Simulation summary

With r2SCAN+rVV10, we obtain for orthorhombic FeMn$_{3}$Ge$_{2}$ (Amm2, orthorhombic) a density of 7.41 g/cm^3, an energy relative to competing phases of 84 meV per atom, an energy of cohesion of 4.02 eV per atom and a Fermi-level density of states of 0.44 per eV per atom.
Calculations on delafossite silver gallate (R$\bar{3}$m, rhombohedral) with r2SCAN + spin-orbit coupling (remark: The undoped crystal's own electrons and holes change the coefficient by 10 μV/K or more up to 10¹⁸ per cm³ at 900 K, and the second set's often at heavier doping and lower temperature too. Those values hang on the gap, and on giving electrons and holes the same relaxation time. r2SCAN usually makes a gap too narrow. HSE06 gives these bands a gap of 2.01 eV) yield a 600 K thermoelectric power (TEP) without doping of -407 uV/K and a 900 K thermoelectric power (TEP) without doping of -267 uV/K.
With DFT-r2SCAN, we obtain for tetragonal Al$_{4}$NiY$_{2}$Ge$_{2}$ (I4/mmm, tetragonal) a CIELAB lightness of 74, an a* of 1, a color parameter b* of -3 and a chroma in the CIE L*a*b* colour space of 3.
With PET-MAD-S 1.6 (machine-learned potential), we obtain for GaAl2As2Bi (I-4m2) (remark: without LO-TO splitting) a highest optical phonon frequency at Γ of 345 cm^-1.
With DFT-HSE06, we obtain for the inner-shell 2p3/2 electrons of Si atoms in beta-C2S (P2$_{1}$/c, monoclinic) an E$_{B}$ referred to the valence-band maximum (VBM) of 98.09 eV.
With r2SCAN+rVV10, we obtain for orthorhombic BeSeO$_{4}$·4H$_{2}$O (Cmce, orthorhombic) a conduction-band effective mass along b of 0.68 m_0, an electron effective mass along the c axis of 0.69 m_0 and an effective electron mass in the a direction of 0.71 m_0.
With DFT-r2SCAN, we obtain for Rh2NbGa (I4/mmm) a main component V$_{zz}$ of the EFG tensor at Rh of -2.02 ×10²¹ V/m², an EFG asymmetry parameter η at the Rh site of 0.00, a main component V$_{zz}$ of the EFG tensor at Nb of -1.12 ×10²¹ V/m², an EFG asymmetry parameter η at the Nb site of 0.00, a magnitude of e²qQ/h at the Nb site of 8.69 MHz and a highest zero-field quadrupole resonance frequency of the Nb nuclei of 1.45 MHz.
Calculations on the RhTe$_{2}$/SnS$_{2}$ monolayer contact with r2SCAN+rVV10 with HSE06 band edges (remark: this method failed a lab check: a barrier's change between two contacts, against spectra) yield an n-type SBH of 0.300 eV and a p-type SBH of 2.16 eV.
With DFT-r2SCAN, we obtain for InGa7As8 (F-43m) a rate of change of the band gap with pressure of 99.7 meV/GPa, a theoretical slope of E$_{g}$ versus the natural logarithm of volume of -6.97 eV and a K of 69.9 GPa.
With r2SCAN with HSE06 band edges, we obtain for a substitutional C impurity at the O site (CO) in triclinic strontium metasilicate (P$\bar{1}$, triclinic) (Wyckoff position 2i (0.44, 0.69, 0.86), at the chemical potential limit that most favours the defect) a ΔE$_{f}$(q = +1) with the Fermi energy at the VBM of 0.81 eV, a ΔE$_{f}$(q = -1) with the Fermi energy at the VBM of 6.97 eV and a ΔE$_{f}$(q = -2) with the Fermi energy at the VBM of 10.69 eV.
With DFT-r2SCAN, we obtain for La2Pd3ZnP4 (P-4m2) a free-carrier plasma frequency of 3.01 eV, a root-mean-square Fermi velocity of 4.13 ×10⁵ m/s, a ρλ of 24.3 ×10⁻¹⁶ Ω m², a ħω_p,min of 2.33 eV, an ω$_{p}$,max of 3.30 eV and a best-axis ρλ of 21.1 ×10⁻¹⁶ Ω m².
With DFT-HSE06, we obtain for orthorhombic SrSi$_{2}$B$_{2}$O$_{8}$ (Pnma, orthorhombic) a theoretical direct band gap of 7.46 eV and a theoretical SOC-corrected band gap of 7.46 eV.
Calculations on tetragonal Au$_{3}$La$_{2}$Ca (P4/mmm, tetragonal) with DFT-r2SCAN yield an imaginary part of the dielectric constant due to interband transitions at 3 eV of 3.8 and an imaginary part of the dielectric constant due to interband transitions at 5 eV of 7.9.
With DFT-r2SCAN, we obtain for monoclinic Mo$_{3}$Dy$_{2}$Si$_{4}$ (P2$_{1}$/c, monoclinic) a worst-axis ρ$_{0λ}$ of 60.0 ×10⁻¹⁶ Ω m².
With DFT-r2SCAN, we obtain for tetragonal NpRb$_{2}$F$_{8}$ (I4/mmm, tetragonal) a first-neighbor distance r(Np–F) of 2.12 Å and a first-neighbor distance r(Rb–F) of 2.86 Å.
Calculations on orthorhombic ZnSrOTe (P2$_{1}$2$_{1}$2$_{1}$, orthorhombic) with r2SCAN shifted to the HSE06 gap yield a n$_{∞}$ of 2.34, an optical dielectric constant of 5.47, an index of refraction at 589 nm of 2.48, a birefringence in the long-wavelength limit of 0.150, a birefringence value (Δn) at λ = 589 nm of 0.191 and an Abbe coefficient of 12.
Calculations on triclinic C$_{14}$H$_{8}$Mn$_{2}$N$_{12}$W (P$\bar{1}$, triclinic) with DFT-HSE06 yield a theoretical bandgap energy of 3.1 eV.
With DFT-r2SCAN, we obtain for YSiBO5 (P3121) an average Bader charge of Y of 2.35 e, an average Bader charge of Si of 3.32 e, an average Bader charge of B of 2.45 e and an average Bader charge of O of -1.62 e.
Calculations on tetragonal CuBa$_{2}$SbO$_{6}$ (I4/mmm, tetragonal) with DFT-r2SCAN yield a g(E$_{F}$) of 0.071 per eV per atom.
Calculations on Ba2ZnSi2O7 (C2/c) with DFT-r2SCAN yield a main Raman peak position of 893 cm^-1, a strongest Raman peak area as % of total spectral area of 19, a scattering efficiency of the strongest Raman line of 26 ×10⁻⁹ per cm per sr, a differential Raman cross section per unit volume summed over all lines of 140 ×10⁻⁹ per cm per sr and an isotropic average of the electronic dielectric tensor of 2.99.
With r2SCAN+rVV10, we obtain for TlAsH2Cl8 (P-1) a main component V$_{zz}$ of the EFG tensor at Tl of -13.7 ×10²¹ V/m², an EFG asymmetry parameter η at the Tl site of 0.58, a main component V$_{zz}$ of the EFG tensor at As of 4.80 ×10²¹ V/m², an EFG asymmetry parameter η at the As site of 0.42, a magnitude of e²qQ/h at the As site of 36.1 MHz and a highest zero-field quadrupole resonance frequency of the As nuclei of 18.6 MHz.
With DFT-r2SCAN, we obtain for a substitutional Cu impurity at the Ni site (CuNi) (9-fold site) in tetragonal Ni$_{4}$TiMg$_{3}$ (P4/mmm, tetragonal) (1 out of 16) an average DOS within approximately ±0.4 eV of the Fermi level of 0.583 states/eV per atom.
With DFT-r2SCAN, we obtain for orthorhombic InAgSr$_{2}$AsPH$_{2}$ (Pmna, orthorhombic) a volume per atom of 20 A^3/atom.
Calculations on tetragonal ZnPt$_{5}$Ni$_{4}$ (P4/mmm, tetragonal) with DFT-r2SCAN yield a reflectance (λ = 450 nm) of 63 %, a reflectance (λ = 550 nm) of 64 %, a reflectance (λ = 633 nm) of 66 % and a reflectance (λ = 650 nm) of 68 %.
Calculations on trigonal Cr$_{2}$K$_{2}$HAsO$_{10}$ (P3$_{2}$21, trigonal) with DFT-r2SCAN (remark: has imaginary modes; without LO-TO splitting) yield a highest optical phonon frequency at Γ of 1412 cm^-1.
With r2SCAN+rVV10 with HSE06 band edges, we obtain for tetragonal ZnCN$_{2}$ (100) covered by monoclinic Al$_{2}$O$_{3}$ (100) a VBO (film − the substrate) of -0.999 eV and a CBO (film − the substrate) of 0.719 eV.
With DFT-r2SCAN, we obtain for orthorhombic Pb$_{2}$HgLi (Pmmm, orthorhombic) a density of 10.07 g/cm^3, an energy relative to competing phases of 46 meV per atom, an energy of cohesion of 2.06 eV per atom and a Fermi-level density of states of 0.37 per eV per atom.
Calculations on orthorhombic AlRuMg (Pmmm, orthorhombic) with N12 yield a net magnetization of 0.0 μ_B/atom.
Calculations on orthorhombic Ga$_{2}$PtSc$_{6}$ (Immm, orthorhombic) with DFT-r2SCAN yield a Ga 4p orbital occupancy per atom of 2.8 and a Ga 4p-band center vs. E$_{F}$ (occupied states) of -1.92 eV.
Calculations on P41212 SiO2(100) on I222 Ag2BaSnSe4(001), fit 2 with r2SCAN+rVV10 yield a minimum distance across the interface d$_{min}$ of 2.24 Å.
Calculations on B4PAs2Sb (R3m) (+0.5% biaxial strain in the (11-20) plane) with DFT-r2SCAN yield a lowest optical phonon frequency at Γ (imaginary shown as negative) of 94.32 cm^-1.
With r2SCAN + spin-orbit coupling, we obtain for triclinic Mo$_{3}$MgS$_{4}$ (P$\bar{1}$, triclinic) (remark: The undoped crystal's own electrons and holes change the coefficient by 10 μV/K or more up to 10¹⁸ per cm³ at 900 K, and the second set's often at heavier doping and lower temperature too. Those values hang on the gap, and on giving electrons and holes the same relaxation time. r2SCAN usually makes a gap too narrow. HSE06 gives these bands a gap of 1.89 eV) a 900 K intrinsic carrier concentration of 1.7e+17 cm⁻³.